Al6O12Tc [R-3] by hybrid DFT (HSE06) => unit cell volume (hexagonal axes, 57 atoms) 500.5 Å³
ordered ZrTe0.5Se0.5 [Amm2] by DFT (r2SCAN) => unit cell volume (8 atoms) 175.9 Å³, volume per atom 21.99 Å³
AlB5N5P [P3m1] by rVV10 => unit cell volume (Z = 1) 122.8 Å³
La4SrZn5 [P4/mmm] by DFT (r2SCAN) => unit cell volume (10 atoms) 269.8 Å³, volume per atom 26.98 Å³
AgBaHfNaS4 [P-42c] by MS1 => unit cell volume (16 atoms) 419.5 Å³, volume per atom 26.22 Å³
Ba2AgO3 [Immm] by DFT (r2SCAN) => unit cell volume 218.1 Å³, number of formula units Z 2, volume per atom 18.18 Å³
ordered Ga0.5Sc0.5N [P3m1] by PET-OMAD-S (machine-learned potential) => unit cell volume (12 atoms) 123.4 Å³, volume per atom 10.29 Å³
AuSi3Sr [Fmm2] by DFT (r2SCAN) => unit cell volume (Z = 4) 388.2 Å³
Fe6GeLa3Si2 [C2/m] by DFT (r2SCAN) => unit cell volume (Z = 2) 458.0 Å³, volume per atom 19.08 Å³
Si2V2W [P4/mbm] by optB86b-vdW => unit cell volume 134.5 Å³, number of formula units Z 2
SSe2Sn6Te3 [C2] by DFT (r2SCAN) (remark: doubtful: the cells may differ in a second way, such as a distortion that only some of them made, so their differences needn't come from the stated change) => unit cell volume 723.8 Å³, number of formula units Z 2
In3GaSb4 [P-43m] by DFT (LDA) => unit cell volume 257.8 Å³, number of atoms in the cell 8, volume per atom 32.23 Å³
ordered Ta0.75Nb0.25W2 [Cm] by PET-OMAD-S (machine-learned potential) => unit cell volume 390.6 Å³, number of atoms in the cell 24
InMnTi2 [P4/mmm] by MS-B86bl => unit cell volume 63.70 Å³, number of atoms in the cell 4
Cl2F2Fr2Hg [I4/mmm] by PET-MAD-S 1.6 (machine-learned potential) => unit cell volume 397.1 Å³, number of atoms in the cell 14
SmKO2 [P63/mmc] by DFT (PBEsol) => unit cell volume 156.7 Å³, number of formula units Z 2
FeCo2Ni5 [Pbam] by DFT (r2SCAN) => unit cell volume 172.2 Å³, number of formula units Z 2
HfNb6P4 [P-6m2] by MACE-MPA-0 (machine-learned potential) => unit cell volume 178.3 Å³, number of formula units Z 1
tetragonal lanthanum carbide [I4/mmm] by MACE-MPA-0 (a learned potential that was trained on PBE), at its own relaxed structure and not DFT's => unit cell volume (6 atoms) 103.0 Å³
ordered Cs2PbCl2I0.5Br1.5 [Amm2] by DFT (r2SCAN) => unit cell volume (28 atoms) 1183 Å³
ordered K0.25Na0.25Li0.5BeSb0.25P0.75 [Cm] by DFT (r2SCAN) => unit cell volume (24 atoms) 426.0 Å³, volume per atom 17.75 Å³
SiGe [Pmm2] by SevenNet-0 (machine-learned potential) => unit cell volume (8 atoms) 174.7 Å³
AlAu4 [Cmmm] by r2SCAN+D4+SOC => unit cell volume 177.2 Å³, number of atoms in the cell 10, volume per atom 17.72 Å³
HfN2Ti [P-6m2] by DFT (PBE) => unit cell volume 42.78 Å³, number of formula units Z 1